Simulation summary

According to r²SCAN with spin-orbit coupling, orthorhombic Bi₂Tl₂Ag (space group Amm2) has a mean spin splitting at the Fermi level in r2SCAN of 253 meV.
According to r²SCAN with spin-orbit coupling, AgPb (space group P-6m2) has a mean spin splitting at the Fermi level in r2SCAN of 143 meV.
According to r²SCAN with spin-orbit coupling, PdTlSb (space group P213) has a mean spin splitting at the Fermi level in r2SCAN of 50 meV.
According to r²SCAN with spin-orbit coupling, cubic PdSbPo (space group P2₁3) has a mean spin splitting at the Fermi level in r2SCAN of 100 meV.
According to r²SCAN with spin-orbit coupling, rhombohedral Bi₃Pt₂Na (space group R3m) has a mean spin splitting at the Fermi level in r2SCAN of 148 meV.